First-principles data

tetragonal CaCr₂O₈Sr (space group #119) by LAK => volume of the conventional unit cell 354.4 Å³, number of formula units Z 2
Pb2CuFeO3S (space group P4/nmm) by MACE-MPA-0 (machine-learned potential) => conventional cell volume 256.7 Å³, number of formula units Z 2
rhombohedral S₃Sb₂ (space group #166) by SevenNet-0+D3(BJ) (machine-learned potential) => unit-cell volume (hexagonal axes) 354.3 Å³, number of atoms in the cell 15
monoclinic NbO₄Ti (space group #7) by r2SCAN+U => cell volume V 135.2 Å³, number of atoms in the cell 12